Simulation summary

Q: What does r2SCAN+rVV10 give for orthorhombic PtSi(101) deposited on tetragonal FePd(100)?
A: The work of separation is 3.42 J/m², the shortest distance across is 2.38 Å and the contact potential is 1.14 eV.

Task: estimate the r2SCAN+rVV10 result for cubic LiIn3Cl6 in Fm-3m, No. 225.
Answer: mean Bader charge (Li) 0.91 e, mean Bader charge (In) 1.15 e and mean Bader charge (Cl) -0.73 e

Task: estimate the r2SCAN with HSE06 band edges result for Ba on the Sn site (Ba_{Sn}) in Ruddlesden–Popper Ba3Sn2O7 (remark: further charges may be stable).
Answer: emission width at 300 K (electron capture at charge -1) 0.50 eV

Task: estimate the r2SCAN+rVV10 result for monoclinic K2Tl2SnCl6 in C2/m, No. 12.
Answer: electron mass (at 11° from the normal to the ab plane) 0.45 m_e, electron mass (along b) 0.50 m_e and electron mass (at 11° from a) 2.2 m_e

Q: What does DFT (PBEsol) give for orthorhombic Sc3Mn2IrSnGe2 in Amm2, No. 38 (+4.5% uniaxial strain along [010], other dimensions held)?
A: The net moment is 0.7 μB per atom.

Task: estimate the r2SCAN+rVV10 result for tetragonal MgGaAlSe4 in I-4, No. 82.
Answer: electron density of states mass 0.25 m_e, effective density of conduction states at 300 K 3.1e+18 per cm³, distance to the next conduction band 0.27 eV, hole mass 1.2 m_e, hole density of states mass 2.4 m_e and effective density of valence states at 300 K 9.3e+19 per cm³

Q: What does MPB, on r2SCAN+rVV10 with the gap of HSE06 give for tetragonal Rb2Cu2TiSe4 in P4_2/mcm, No. 132?
A: The least pitch of two waveguides at 1310 nm is 1398 nm.

Q: What does r2SCAN + SOC give for Y2SnS4 in C2/m?
A: The valence spin splitting is 0.00 meV, the valence spin splitting coefficient α is 0.00 eV Å, the conduction spin splitting is 0.00 meV and the conduction spin splitting coefficient α is 0.00 eV Å.

Q: What does r2SCAN+U give for triclinic FeAl2(PO4)3 in P-1, No. 2?
A: The calculated band gap is 2.9 eV.

Q: What does B3LYP give for cubic GaV4S8?
A: The net moment is 0.5 μB per atom.
Experiment gives GaV4S8 (F-43m) a saturation moment per atom of 0.062 μB.

Q: What does DFT (r2SCAN) give for tetragonal gallium phosphide in P4_2/mnm, No. 136?
A: The bulk modulus is 80 GPa.
In experiments on GaP (zincblende, F-43m), the bulk modulus is 88.7 GPa.

Task: estimate the r2SCAN+rVV10 shifted to the HSE06 gap result for orthorhombic InAsSe3 in Cmc2_1, No. 36.
Answer: refractive index at 589 nm (along a) 5.78, refractive index at 589 nm (along b) 4.50 and refractive index at 589 nm (along c) 4.47